Simulation summary

When In3Sc2Y3 in No. 71 is calculated with r2SCAN, the real part of the dielectric constant at a wavelength of 633 nm is 0.11 and the imaginary part of the dielectric constant at a wavelength of 633 nm is 22. When GaCe3Br3 in No. 221 is calculated with r²SCAN+rVV10, the real part of the dielectric constant at a wavelength of 633 nm is -0.51 and the imaginary part of the dielectric constant at a wavelength of 633 nm is 8.0. When LaAgZnIn in F-43m is calculated with r2SCAN, the real part of the dielectric constant at a wavelength of 633 nm is -12 and the imaginary part of the dielectric constant at a wavelength of 633 nm is 18. When Rh2NiMn in No. 123 is calculated with r2SCAN, the real part of the dielectric constant at a wavelength of 633 nm is -14 and the imaginary part of the dielectric constant at a wavelength of 633 nm is 26. We ran r2SCAN on LaIrIn4Ga in P4/mmm and found that its real part of the dielectric constant at a wavelength of 633 nm is -4.7 and its imaginary part of the dielectric constant at a wavelength of 633 nm is 24. When In4AuPt in No. 123 is calculated with r2SCAN, the real part of the dielectric constant at a wavelength of 633 nm is -7.4 and the imaginary part of the dielectric constant at a wavelength of 633 nm is 9.8. When RuMo3 in No. 223 is calculated with r2SCAN, the real part of the dielectric constant at a wavelength of 633 nm is -12 and the imaginary part of the dielectric constant at a wavelength of 633 nm is 38. We ran r2SCAN on GaNi2Fe2 in No. 166 and found that its real part of the dielectric constant at a wavelength of 633 nm is -3.4 and its imaginary part of the dielectric constant at a wavelength of 633 nm is 18. We ran r2SCAN on ZnPdLaSi2 in No. 119 and found that its real part of the dielectric constant at a wavelength of 633 nm is 3.4 and its imaginary part of the dielectric constant at a wavelength of 633 nm is 17. We ran r2SCAN on PtCaGe2 in No. 63 and found that its real part of the dielectric constant at a wavelength of 633 nm is 0.29 and its imaginary part of the dielectric constant at a wavelength of 633 nm is 9.1. We ran r2SCAN on Sc4Ni2Cu3 in P-3m1 and found that its real part of the dielectric constant at a wavelength of 633 nm is -4.7 and its imaginary part of the dielectric constant at a wavelength of 633 nm is 12. When Al6PtNi5 in No. 65 is calculated with r2SCAN, the real part of the dielectric constant at a wavelength of 633 nm is 1.2 and the imaginary part of the dielectric constant at a wavelength of 633 nm is 7.2. When Zn3ScY in No. 12 is calculated with r2SCAN, the real part of the dielectric constant at a wavelength of 633 nm is -8.9 and the imaginary part of the dielectric constant at a wavelength of 633 nm is 18. When ZnIrRuY2 in No. 44 is calculated with r2SCAN, the real part of the dielectric constant at a wavelength of 633 nm is -0.19 and the imaginary part of the dielectric constant at a wavelength of 633 nm is 16. When Pt4RhNi3 in No. 139 is calculated with r2SCAN, the real part of the dielectric constant at a wavelength of 633 nm is -20 and the imaginary part of the dielectric constant at a wavelength of 633 nm is 27. When PbCuYb in No. 194 is calculated with r2SCAN, the real part of the dielectric constant at a wavelength of 633 nm is -1.4 and the imaginary part of the dielectric constant at a wavelength of 633 nm is 19.